{"formula": "Cu2Ni2O5", "sg": "C2/c, #15", "xc": "r2SCAN+U", "formation enthalpy [eV/atom]": -0.9}
{"formula": "CsCu3MnSe4", "sg": "P21/m", "xc": "r²SCAN", "formation enthalpy [eV/atom]": -0.6}
{"formula": "Ca5Pt2Sb", "sg": "I4/mcm, #140", "xc": "r²SCAN", "formation enthalpy [eV/atom]": -1.0}
{"formula": "Ga8RhTa7F48", "sg": "P1, #1", "xc": "r²SCAN", "formation enthalpy [eV/atom]": -2.9}
{"formula": "La3Pt2ZnIn3", "sg": "P-62m, #189", "xc": "r²SCAN", "formation enthalpy [eV/atom]": -0.9}
{"formula": "L21 Ni2NbAl", "xc": "B3LYP", "formation enthalpy [eV/atom]": -0.5}
{"formula": "Cu2PSe3", "sg": "P2_1/c, #14", "xc": "r2SCAN+rVV10", "formation enthalpy [eV/atom]": -0.1}
{"formula": "AuGa3O6", "sg": "Pmna, #53", "xc": "r²SCAN", "formation enthalpy [eV/atom]": -1.5}
{"formula": "strontianite (SrCO3)", "sg": "Pnma", "xc": "PBE0", "formation enthalpy [eV/atom]": -2.4, "measured": "formation enthalpy = -1218 kJ/mol (strontianite, 298 K)"}
{"formula": "CoNi3SiGe", "sg": "P3m1, #156", "xc": "r²SCAN", "formation enthalpy [eV/atom]": -0.3}
{"formula": "LaZn3N3", "sg": "P6_3/mmc, #194", "xc": "r²SCAN", "formation enthalpy [eV/atom]": -0.5}
{"formula": "KN3", "sg": "R-3m, #166", "xc": "PBEsol", "formation enthalpy [eV/atom]": -0.2, "measured": "KN3 (I4/mcm): formation enthalpy = -1.4 kJ/mol (298 K)"}
{"formula": "Y2NiS5", "sg": "P21/m", "xc": "r2SCAN+rVV10", "formation enthalpy [eV/atom]": -1.5}
{"formula": "Ca3Zn8Ga", "sg": "R3m", "xc": "r²SCAN", "formation enthalpy [eV/atom]": -0.2}
{"formula": "InAl2S3", "sg": "C2/m, #12", "xc": "HSE06+D3(BJ)", "formation enthalpy [eV/atom]": -0.9}
{"formula": "Pt6In2SnSb", "sg": "P-6m2, #187", "xc": "GAM", "formation enthalpy [eV/atom]": -0.3}
{"formula": "Sr5Sn2Ge", "sg": "Ima2, #46", "xc": "r²SCAN", "formation enthalpy [eV/atom]": -0.7}
{"formula": "Ta3Mo5", "sg": "Im-3m, #229", "xc": "r²SCAN", "formation enthalpy [eV/atom]": -0.2}
{"formula": "Ga2AsPO6", "sg": "R3m, #160", "xc": "PBEsol", "formation enthalpy [eV/atom]": -1.6}
{"formula": "HfZrTc2", "sg": "Fm-3m, #225", "xc": "r²SCAN", "formation enthalpy [eV/atom]": -0.5}
{"formula": "Ta5As4Se", "sg": "P-6m2, #187", "xc": "r²SCAN", "formation enthalpy [eV/atom]": -0.6}
{"formula": "orthorhombic Bi2Se3", "xc": "optB88-vdW", "formation enthalpy [eV/atom]": -0.4, "measured": "Bi2Se3 (R-3m): formation enthalpy = -140.2 kJ/mol (298 K)"}
{"formula": "YSc5", "sg": "R32, #155", "xc": "r²SCAN", "formation enthalpy [eV/atom]": 0.0}
{"formula": "Ta5W4Mn", "sg": "P4/mmm, #123", "xc": "r²SCAN", "formation enthalpy [eV/atom]": -0.1}
{"formula": "CoTaS4", "sg": "Pmn2_1, #31", "xc": "r2SCAN+rVV10", "formation enthalpy [eV/atom]": -0.9}
{"formula": "YPdCd4", "sg": "F-43m, #216", "xc": "r²SCAN", "formation enthalpy [eV/atom]": -0.2}
{"formula": "MnFeSe2", "sg": "P-4m2, #115", "xc": "LDA", "remark": "doubtful", "formation enthalpy [eV/atom]": -0.3}
{"formula": "Po4S5O3", "sg": "P-43m, #215", "xc": "LDA", "remark": "doubtful: it includes the strain energy of another functional's geometry", "formation enthalpy [eV/atom]": -0.2}
{"formula": "Pt5Sn2", "sg": "P4/mmm, #123", "xc": "PBEsol", "formation enthalpy [eV/atom]": -0.4}
{"formula": "BaSnSb2S6", "sg": "P-1", "xc": "r²SCAN", "formation enthalpy [eV/atom]": -0.8}
{"formula": "BaGa4Ge3", "sg": "P4/mmm, #123", "xc": "r²SCAN", "formation enthalpy [eV/atom]": -0.2}
{"formula": "BaMo2O2(P2O7)2", "sg": "P2_1/c, #14", "xc": "r2SCAN+U", "formation enthalpy [eV/atom]": -2.5}